According to r²SCAN, TiNb5C3 (R3) has a unit cell volume (hexagonal axes) of 375.9 Å³ and a number of atoms in the cell of 27.
At the LDA level, InGaAlN3 (Cmc2_1) shows a conventional cell volume of 289.8 Å³, a number of atoms in the cell of 24 and a volume per atom of 12.07 Å³.
According to TM, Mg2NiAg3 (R-3m) has a conventional cell volume (hexagonal axes) of 311.5 Å³, a number of atoms in the cell of 18 and a volume per atom of 17.30 Å³.
At the r²SCAN level, Ag5Te2Br (P4/ncc) shows a unit-cell volume of 769.0 Å³, a number of formula units Z of 4 and a volume per atom of 24.03 Å³.